Calculated properties

Crystal, Space group, Method, Result
PuSbO5, C2/c, r²SCAN+U, average Bader volume of Pu 14.8 Å^3; average Bader volume of Sb 9.0 Å^3; average Bader volume of O 14.6 Å^3
Rb2Te3, Pnma, r²SCAN+rVV10, average Bader volume of Rb 30.0 Å^3; average Bader volume of Te 46.6 Å^3